Crystal  Space group  System  Theory  Remark  Result
Hf₃Al₂B₄  R32  uniaxially strained by -0.8% along [11̄00]  r2SCAN  -  calculated band gap Eg 0.00 eV
Im-3m Nb(110) on Cmc21 Al4CO4(110), fit 2  -  -  r2SCAN+rVV10 with HSE06 band edges  this method failed a lab check: a barrier's change between two metals on one substrate  Schottky barrier to the conduction band 2.07 eV; Schottky barrier to the valence band 3.14 eV
BaVWO6  C2/c  -  r2SCAN+U  -  V/N 14.7 Å³ per atom
CdTlAs  Pnma  -  r2SCAN  -  rigidity modulus 19 GPa; Young modulus 51 GPa
Li₃EuMnN₃  R3̄  -  r2SCAN  -  me* in the ab plane 1.1 m₀; electron effective mass along [001] 13 m₀
Ti₂TcAl  Fm3̄m  -  r2SCAN  -  bulk elastic modulus 170 GPa
Zn₂Ni₃SbO₈  R3̄m  -  r2SCAN+U  -  V/N 10.7 Å³ per atom
Ba3Sr3As4P2  P-62m  -  r2SCAN and r2SCAN+rVV10  signs depend on the cell's orientation  r11^el 1.32 pm/V
1:2 ordered perovskite barium magnesium niobium oxide  -  -  a fit to the RPA's screening (on r2SCAN's bands)  -  range-separation parameter 1.42 Å⁻¹
RbErO₂  R3̄m  T = 600 K  r2SCAN  -  cubic anharmonicity of the forces at classical thermal amplitudes as a percentage of the harmonic term 26; four-phonon percentage of the total scattering rate of heat-carrying phonons 21; wave-like tunneling share of κL in percent 6
In₃GaSe₂S₂  R3m  uniaxially strained by +1.5% along [112̄0]  rVV10  -  lowest ω_opt(Γ) (< 0 if imaginary) 19.95 cm^-1
ZrMn₆AlSn₅  P6̄m2  -  r2SCAN  -  density of states at the Fermi level with spin-orbit coupling 0.56 per eV per atom
Sc₅WRu₆  Cmmm  -  r2SCAN  -  interband ε2 averaged over 800–2500 nm 17
SrNiOS  P4/nmm  T = 300 K  r2SCAN  -  median mean free path of heat-carrying phonons 13 nm; median group velocity of heat-carrying phonons 3.2 km s⁻¹; median relaxation time τ of the heat carriers 4.6 ps
Ca₆ZrSe₈  Fm3̄m  -  r2SCAN+rVV10  -  rigidity modulus 32.4 GPa; Young modulus 79.2 GPa; Poisson coefficient 0.22; density 3.98 g cm⁻³; K 47.8 GPa; universal elastic anisotropy (AU) 0.32
TlIF₆  R3̄m  -  r2SCAN shifted to the HSE06 gap  -  ordinary refractive index at 589 nm 1.83; RI at 589 nm (along c) 1.81
vacancy-ordered double perovskite rubidium hexabromopalladate(IV)  Fm3̄m  -  r2SCAN+rVV10  -  per-atom electron population of the occupied Rb(4p) states 6.0; occupied Rb 4p band centre relative to the VBM -9.21 eV; per-atom electron population of the occupied Pd(4d) states 8.5; occupied Pd 4d band centre relative to the VBM -3.56 eV; per-atom electron population of the occupied Br(4p) states 5.4; occupied Br 4p band centre relative to the VBM -1.58 eV
YAuAl₃  I4mm  -  r2SCAN  -  interband contribution to ε2 at 3 eV 18; interband contribution to ε2 at 5 eV 6.5
Na6BP(PO4)2  Imm2  -  r2SCAN+rVV10  -  magnetic moment 0.00 μB/atom
CaTiAs2  R-3m  -  r2SCAN  -  plasma energy 2.59 eV; Fermi velocity vF (rms) 5.24 ×10⁵ m/s; electrical resistivity times electron MFP 39.5 ×10⁻¹⁶ Ω m²; smallest principal plasma frequency 2.16 eV; highest plasma frequency ωp in any direction 2.78 eV; figure of merit ρλ along the optimal transport axis 34.8 ×10⁻¹⁶ Ω m²
Sc₂NbAlB₈  P6/mmm  -  r2SCAN  -  distance between nearest boron atoms 1.78 Å; NN Al–B separation 2.39 Å; NN Nb–B separation 2.46 Å; NN Sc–B separation 2.48 Å
Co₂Pt₃Ni₂  Cm  -  optPBE-vdW  doubtful: it includes the strain energy of another functional's geometry  ΔEf -0.02 eV atom⁻¹
Ba₆RhIn₂  P2₁/c  -  r2SCAN  -  NN Ba–Rh separation 2.99 Å; NN Ba–In separation 3.59 Å
GaMo₄S₈  F4̄3m  -  r2SCAN  -  Nv at 300 K 3.4e+20 cm⁻³; energy separation to the next valence band of the same spin 0.03 eV; absolute VBM↑–VBM↓ separation 0.09 eV